| crystal | space group | case | theory | result |
|---|---|---|---|---|
| Pb2SnO4 | P42/mbc | (110) surface | DFT-r2SCAN | valence band maximum below the vacuum level 4.96 eV |
| Ga5Ru6Fe | Cmmm, no. 65 | - | DFT-r2SCAN | g(EF) 0.79 per eV per atom |